At the r2SCAN level, Sr2VO4Cl (Pbcm) shows an electron Frohlich coupling of 7.71, a hole Frohlich coupling of 7.14 and a mean longitudinal polar phonon of 40 meV.

According to r2SCAN+rVV10 and r2SCAN, K2AgSb (Cmcm) has an electron Frohlich coupling of 1.19, an electron polaron binding of 18 meV, an electron polaron mass of 0.50 m_e, a hole Frohlich coupling of 2.11, a hole polaron binding of 33 meV and a hole polaron mass of 2.3 m_e.

According to r2SCAN+rVV10 and r2SCAN, tetragonal SrCa$_{2}$BiN (P4/mmm) has an electron Frohlich coupling of 0.620, an electron polaron binding of 22 meV, an electron polaron mass of 0.18 m_e, a hole Frohlich coupling of 0.618, a hole polaron binding of 21 meV and a hole polaron mass of 0.21 m_e.

According to r2SCAN, orthorhombic SrYCuSe$_{3}$ (Cmcm) has an electron Frohlich coupling of 1.69, an electron polaron binding of 41 meV, an electron polaron mass of 0.89 m_e, a hole Frohlich coupling of 1.73, a hole polaron binding of 42 meV and a hole polaron mass of 0.92 m_e.

At the r2SCAN level, rhombohedral ZnScGaO$_{4}$ (R3m) shows an electron Frohlich coupling of 1.48, an electron polaron binding of 111 meV, an electron polaron mass of 0.48 m_e, a hole Frohlich coupling of 4.54, a hole polaron binding of 353 meV and a mean longitudinal polar phonon of 74 meV.

According to r2SCAN, TiSnGeO6 (P-31c) has an electron Frohlich coupling of 2.15, an electron polaron binding of 174 meV, an electron polaron mass of 1.6 m_e, a hole Frohlich coupling of 3.79, a hole polaron binding of 325 meV and a mean longitudinal polar phonon of 79 meV.

At the r2SCAN level, hexagonal CaZnOS (P6$_{3}$mc) shows an electron Frohlich coupling of 1.14, an electron polaron binding of 59 meV, an electron polaron mass of 0.35 m_e, a hole Frohlich coupling of 2.04, a hole polaron binding of 106 meV and a hole polaron mass of 1.6 m_e.

According to r2SCAN, trigonal CaAl$_{12}$Si$_{4}$O$_{27}$ (P$\bar{3}$) has an electron Frohlich coupling of 2.09, an electron polaron binding of 190 meV, an electron polaron mass of 0.69 m_e and a mean longitudinal polar phonon of 88 meV.

At the r2SCAN level, Ca2ZnZrS5 (Cmc21) shows an electron Frohlich coupling of 2.15, an electron polaron binding of 75 meV, an electron polaron mass of 1.1 m_e, a hole Frohlich coupling of 1.88, a hole polaron binding of 66 meV and a hole polaron mass of 0.87 m_e.

At the r2SCAN level, Ru2HfSi (Fm-3m) shows an electron Frohlich coupling of 0.324, an electron polaron binding of 12 meV, an electron polaron mass of 0.67 m_e, a hole Frohlich coupling of 0.144, a hole polaron binding of 5.4 meV and a hole polaron mass of 0.15 m_e.

According to r2SCAN, Mg2ZnO3 (Cmc21) has an electron Frohlich coupling of 1.24, an electron polaron binding of 101 meV, an electron polaron mass of 0.43 m_e, a hole polaron binding of 349 meV and a mean longitudinal polar phonon of 80 meV.

According to r2SCAN, colquiriite LiCaAlF$_{6}$ has an electron Frohlich coupling of 4.01, an electron polaron binding of 262 meV, an electron polaron mass of 1.5 m_e and a mean longitudinal polar phonon of 62 meV.

According to r2SCAN, LuY15O24 (C2) has an electron Frohlich coupling of 1.92, an electron polaron binding of 143 meV, an electron polaron mass of 0.80 m_e and a mean longitudinal polar phonon of 73 meV.

At the r2SCAN+rVV10 and r2SCAN level, cubic Cs$_{2}$PoBr$_{6}$ (Fm$\bar{3}$m) shows an electron Frohlich coupling of 2.49, an electron polaron binding of 37 meV, an electron polaron mass of 0.70 m_e and a mean longitudinal polar phonon of 14 meV.

According to r2SCAN, trigonal SrNbAsO$_{6}$ (P312) has an electron Frohlich coupling of 3.57, an electron polaron binding of 190 meV, an electron polaron mass of 1.7 m_e and a mean longitudinal polar phonon of 53 meV.

At the r2SCAN level, monoclinic KAu(SO$_{4}$)$_{2}$ (C2/c) shows an electron Frohlich coupling of 8.51, a hole Frohlich coupling of 7.09 and a mean longitudinal polar phonon of 44 meV.

According to r2SCAN+rVV10 and r2SCAN, cubic La$_{3}$Cu$_{3}$Bi$_{4}$ (I$\bar{4}$3d) has an electron Frohlich coupling of 0.105, an electron polaron binding of 1.6 meV, an electron polaron mass of 0.27 m_e, a hole Frohlich coupling of 0.172, a hole polaron binding of 2.6 meV and a hole polaron mass of 0.82 m_e.

At the r2SCAN level, calciborite (CaB2O4) (Pccn) shows an electron Frohlich coupling of 2.47, an electron polaron binding of 198 meV, an electron polaron mass of 1.0 m_e and a mean longitudinal polar phonon of 77 meV.

According to r2SCAN, TeO3 (R-3c) has an electron Frohlich coupling of 1.48, an electron polaron binding of 106 meV, an electron polaron mass of 0.71 m_e, a hole Frohlich coupling of 4.49, a hole polaron binding of 336 meV and a hole polaron mass of 15 m_e.

At the r2SCAN+rVV10 and r2SCAN level, rhombohedral MgCdTeSe (R3m) shows an electron Frohlich coupling of 0.496, an electron polaron binding of 14 meV, an electron polaron mass of 0.17 m_e, a hole Frohlich coupling of 1.01, a hole polaron binding of 30 meV and a hole polaron mass of 0.81 m_e.

At the r2SCAN level, rhombohedral Ga$_{4}$B$_{6}$O$_{15}$ (R3) shows an electron Frohlich coupling of 1.95, an electron polaron binding of 170 meV, an electron polaron mass of 0.77 m_e, a hole Frohlich coupling of 5.22, a hole polaron binding of 474 meV and a mean longitudinal polar phonon of 85 meV.

According to r2SCAN, monoclinic Sn$_{3}$GeO$_{5}$ (P2$_{1}$) has an electron Frohlich coupling of 2.56, an electron polaron binding of 97 meV, an electron polaron mass of 1.4 m_e, a hole Frohlich coupling of 2.70, a hole polaron binding of 101 meV and a hole polaron mass of 1.5 m_e.

At the r2SCAN level, Nd(OH)3 (P63/m) shows an electron Frohlich coupling of 2.96, an electron polaron binding of 179 meV, an electron polaron mass of 1.1 m_e, a hole Frohlich coupling of 4.44, a hole polaron binding of 273 meV and a mean longitudinal polar phonon of 58 meV.

At the r2SCAN level, tetragonal ordered ZnSe$_{0.2}$S$_{0.8}$ (I$\bar{4}$m2) shows an electron Frohlich coupling of 0.501, an electron polaron binding of 20 meV, an electron polaron mass of 0.20 m_e, a hole Frohlich coupling of 0.998, a hole polaron binding of 40 meV and a hole polaron mass of 0.76 m_e.

At the r2SCAN level, monoclinic Ba$_{2}$(PO$_{4}$)I (P2$_{1}$/c) shows an electron Frohlich coupling of 3.35, an electron polaron binding of 104 meV, an electron polaron mass of 1.0 m_e, a hole Frohlich coupling of 8.10 and a mean longitudinal polar phonon of 30 meV.

According to r2SCAN+rVV10 and r2SCAN, tetragonal Cd$_{2}$SnSiAs$_{4}$ (I$\bar{4}$) has an electron Frohlich coupling of 0.070, an electron polaron binding of 1.8 meV, an electron polaron mass of 0.048 m_e, a hole Frohlich coupling of 0.187, a hole polaron binding of 4.9 meV and a mean longitudinal polar phonon of 26 meV.

According to r2SCAN, tetragonal Ba$_{3}$Sc$_{2}$O$_{5}$Se (P4/mmm) has an electron Frohlich coupling of 2.46, an electron polaron binding of 120 meV, an electron polaron mass of 1.0 m_e and a mean longitudinal polar phonon of 47 meV.

At the r2SCAN level, CaBi6O4(PO4)4 (P-1) shows an electron Frohlich coupling of 5.28, an electron polaron binding of 283 meV and a mean longitudinal polar phonon of 49 meV.

At the r2SCAN+rVV10 and r2SCAN level, monoclinic C$_{4}$H$_{7}$LiO$_{2}$ (P2$_{1}$/c) shows an electron Frohlich coupling of 3.68, an electron polaron binding of 209 meV and a mean longitudinal polar phonon of 54 meV.

According to r2SCAN, Sm2O2Se (P-3m1) has an electron Frohlich coupling of 1.57, an electron polaron binding of 80 meV, an electron polaron mass of 0.82 m_e, a hole Frohlich coupling of 1.95, a hole polaron binding of 100 meV and a hole polaron mass of 1.3 m_e.

According to r2SCAN+rVV10 and r2SCAN, triclinic As$_{2}$Te$_{2}$S (P$\bar{1}$) has an electron Frohlich coupling of 0.234, an electron polaron binding of 4.6 meV, an electron polaron mass of 0.29 m_e, a hole Frohlich coupling of 0.369, a hole polaron binding of 7.4 meV and a hole polaron mass of 0.88 m_e.

According to r2SCAN+rVV10 and r2SCAN, rhombohedral CdBr$_{2}$ (R$\bar{3}$m) has an electron Frohlich coupling of 1.65, an electron polaron binding of 34 meV, an electron polaron mass of 0.38 m_e and a mean longitudinal polar phonon of 20 meV.